Simulation summary

* La2NiRhSi4 (Amm2): r2SCAN meta-GGA unit cell volume (16 atoms) 297.6 Å³, volume per atom 18.60 Å³